DFT-r2SCAN gives Gd₃ScMo₆O₂₄ (gadolinium scandium molybdenum oxide) (space group #1) (remark: the magnetic order is undecided) a total spin moment per formula unit of 21.00 μB.

DFT-PBE predicts that Na₂Li₄MnCl₈ (sodium lithium manganese chloride) (space group #139) (remark: another spin order may be lower) has a total spin moment of 5.00 μB per formula unit.

r²SCAN+U gives Ca₂NiUO₆ (calcium nickel uranium oxide) (space group #146) a magnetic moment per formula unit of 0.00 μB.

r²SCAN+D3(BJ) predicts that CuNb₂O₆ (copper niobium oxide) (space group #2) (remark: not the ground state) has a total spin moment of 1.00 μB/formula unit.

DFT-PBE gives Mn₄ZnO₈ (manganese zinc oxide) (space group #12) (remark: another spin order may be lower) a total magnetic moment of 1.92 μB/formula unit.

DFT-r2SCAN predicts that the Zr-Pt-In compound Zr₅Pt₂In₄ (space group #58) has a net moment of 0.00 μB per formula unit.

DFT (LDA) predicts that spinel HgCr₂S₄ has a magnetic moment of 5.94 μB/formula unit.

r²SCAN+U gives MnRhSnO₆ (manganese rhodium tin oxide) (space group #102) a total spin moment of 2.00 μB/formula unit.

AM05 predicts that full-Heusler Co2ZrGa (space group Fm-3m) (remark: other calculations of this phase find no net moment) has a net magnetic moment of 0.93 μB per formula unit.

HSEsol predicts that CuZn2AlTe4 (space group I-42m) has a magnetic moment of 0.00 μB/formula unit.

DFT-r2SCAN predicts that Zr₂CrWN₄ (zirconium chromium tungsten nitride) (space group #12) (remark: another spin order may be lower) has a net magnetic moment of 2.92 μB per formula unit.

optB86b-vdW+U+SOC gives Gd₂B (gadolinium boride) (space group #166) (remark: another spin order may be lower) a magnetic moment of 15.66 μB/formula unit.